{"compound": "tetragonal vanadyl trifluoride", "space_group": "P4_1, No. 76", "method": "r2SCAN meta-GGA", "quadrupole coupling size (O) [MHz]": 1.38, "highest NQR line (O) [MHz]": 0.374}
{"compound": "cubic Ba3Ru4Ga4", "space_group": "I-43m, No. 217", "method": "r2SCAN meta-GGA", "quadrupole coupling size (Ru) [MHz]": 86.4, "highest NQR line (Ru) [MHz]": 25.9, "field gradient Vzz (Ga) [×10²¹ V/m²]": -10.8, "field gradient's asymmetry (Ga)": 0.00, "quadrupole coupling size (Ga) [MHz]": 44.7, "highest NQR line (Ga) [MHz]": 22.4}
{"compound": "orthorhombic TiCu2Al3", "space_group": "Cmmm, No. 65", "method": "r2SCAN meta-GGA", "quadrupole coupling size (Cu) [MHz]": 8.04, "highest NQR line (Cu) [MHz]": 4.09}
{"compound": "hexagonal Ni2HfSb", "space_group": "P6_3/mmc, No. 194", "method": "r2SCAN meta-GGA", "quadrupole coupling size (Hf) [MHz]": 418, "highest NQR line (Hf) [MHz]": 89.5, "field gradient Vzz (Sb) [×10²¹ V/m²]": 2.63, "field gradient's asymmetry (Sb)": 0.00, "quadrupole coupling size (Sb) [MHz]": 34.5, "highest NQR line (Sb) [MHz]": 10.4}
{"compound": "orthorhombic Na2InCl5", "space_group": "Cmcm, No. 63", "method": "r2SCAN+rVV10", "quadrupole coupling size (In) [MHz]": 283, "highest NQR line (In) [MHz]": 47.2}
{"compound": "TiAuGa2", "space_group": "Cmcm", "method": "r2SCAN meta-GGA", "quadrupole coupling size (Ga) [MHz]": 19.9, "highest NQR line (Ga) [MHz]": 10.4}
{"compound": "monoclinic NaLa2TaO6", "space_group": "P2_1/c, No. 14", "method": "r2SCAN meta-GGA", "quadrupole coupling size (La) [MHz]": 66.6, "highest NQR line (La) [MHz]": 13.9, "field gradient Vzz (Ta) [×10²¹ V/m²]": -5.91, "field gradient's asymmetry (Ta)": 0.99, "quadrupole coupling size (Ta) [MHz]": 453, "highest NQR line (Ta) [MHz]": 86.9}
{"compound": "BaInF5", "space_group": "C2/c", "method": "r2SCAN meta-GGA", "quadrupole coupling size (In) [MHz]": 216, "highest NQR line (In) [MHz]": 33.8}
{"compound": "cubic Ba4As2S", "space_group": "Fd-3m, No. 227", "method": "r2SCAN+rVV10", "quadrupole coupling size (As) [MHz]": 45.1, "highest NQR line (As) [MHz]": 22.6, "field gradient Vzz (S) [×10²¹ V/m²]": 0.00}
{"compound": "rhombohedral TaHPo2", "space_group": "R3m, No. 160", "method": "r2SCAN+rVV10", "quadrupole coupling size (H) [MHz]": 0.030, "highest NQR line (H) [MHz]": 0.022}
{"compound": "orthorhombic HfTa3Co2", "space_group": "Fmm2, No. 42", "method": "r2SCAN meta-GGA", "quadrupole coupling size (Co) [MHz]": 11.3, "highest NQR line (Co) [MHz]": 2.35}
{"compound": "rhombohedral KLaSe2", "space_group": "R-3m, No. 166", "method": "r2SCAN+rVV10", "quadrupole coupling size (La) [MHz]": 19.8, "highest NQR line (La) [MHz]": 4.25, "field gradient Vzz (Se) [×10²¹ V/m²]": 0.49, "field gradient's asymmetry (Se)": 0.00}
{"compound": "La2MgPt4Sn3", "space_group": "P-4m2", "method": "r2SCAN meta-GGA", "quadrupole coupling size (Mg) [MHz]": 4.87, "highest NQR line (Mg) [MHz]": 1.46}
{"compound": "triclinic C20H28Cl2CoN8O12", "space_group": "P-1, No. 2", "method": "r2SCAN+rVV10", "quadrupole coupling size (Cl) [MHz]": 1.29, "highest NQR line (Cl) [MHz]": 0.716}
{"compound": "tetragonal MgNiPd2", "space_group": "P4/mmm, No. 123", "method": "r2SCAN meta-GGA", "quadrupole coupling size (Ni) [MHz]": 26.7, "highest NQR line (Ni) [MHz]": 13.4, "field gradient Vzz (Pd) [×10²¹ V/m²]": -4.05, "field gradient's asymmetry (Pd)": 0.44, "quadrupole coupling size (Pd) [MHz]": 64.6, "highest NQR line (Pd) [MHz]": 18.7}
{"compound": "monoclinic Ca2Zn(BO3)2", "space_group": "C2/m, No. 12", "method": "r2SCAN meta-GGA", "quadrupole coupling size (Zn) [MHz]": 14.6, "highest NQR line (Zn) [MHz]": 4.17, "field gradient Vzz (B) [×10²¹ V/m²]": 2.70, "field gradient's asymmetry (B)": 0.11, "quadrupole coupling size (B) [MHz]": 2.65, "highest NQR line (B) [MHz]": 1.33}